Calculations on tetragonal Pt2 Rh9 Ru1 (P4/mmm) with DFT-r2SCAN yield a states at the Fermi level per eV per atom of its element (Ru 4d) of 1.22, a states at the Fermi level per eV per atom of its element (Rh 4d) of 1.24 and a states at the Fermi level per eV per atom of its element (Pt 5d) of 0.98.
With DFT-r2SCAN, we obtain for tetragonal Cu1 Ga4 La2 Rh3 (P4̄m2) a states at the Fermi level per eV per atom of its element (La 5d) of 0.79, a states at the Fermi level per eV per atom of its element (La 4f) of 0.10, a states at the Fermi level per eV per atom of its element (Rh 4d) of 0.61, a states at the Fermi level per eV per atom of its element (Cu 3d) of 0.15, a states at the Fermi level per eV per atom of its element (Ga 4s) of 0.059 and a states at the Fermi level per eV per atom of its element (Ga 4p) of 0.56.
With DFT-r2SCAN, we obtain for hexagonal As4 Ru6 Sc1 (P6̄m2) a states at the Fermi level per eV per atom of its element (Sc 3d) of 0.34, a states at the Fermi level per eV per atom of its element (Ru 4d) of 0.58, a states at the Fermi level per eV per atom of its element (As 4s) of 0.040 and a states at the Fermi level per eV per atom of its element (As 4p) of 0.14.
Calculations on CaIrAl2 (Pnma) with DFT-r2SCAN yield a states at the Fermi level per eV per atom of its element (Ca 3d) of 0.16, a states at the Fermi level per eV per atom of its element (Ir 5d) of 0.21 and a states at the Fermi level per eV per atom of its element (Al 3p) of 0.18.
With DFT-r2SCAN, we obtain for monoclinic C3 Zr4 (C2/m) a states at the Fermi level per eV per atom of its element (Zr 4d) of 0.37 and a states at the Fermi level per eV per atom of its element (C 2p) of 0.063.
Calculations on Gd3In (Pm-3m) with DFT-r2SCAN yield a states at the Fermi level per eV per atom of its element (Gd 5d) of 0.73, a states at the Fermi level per eV per atom of its element (Gd 4f) of 0.026, a states at the Fermi level per eV per atom of its element (In 5s) of 0.009 and a states at the Fermi level per eV per atom of its element (In 5p) of 0.23.
With DFT-r2SCAN, we obtain for Th2Mn2Si2C (C2/m) a states at the Fermi level per eV per atom of its element (Th 6d) of 0.63, a states at the Fermi level per eV per atom of its element (Th 5f) of 0.22, a states at the Fermi level per eV per atom of its element (Mn 3d) of 0.75, a states at the Fermi level per eV per atom of its element (Si 3p) of 0.17 and a states at the Fermi level per eV per atom of its element (C 2p) of 0.12.
Calculations on orthorhombic Fe3 Zn1 (Cmmm) with DFT-r2SCAN yield a states at the Fermi level per eV per atom of its element (Fe 3d) of 0.36 and a states at the Fermi level per eV per atom of its element (Zn 3d) of 0.008.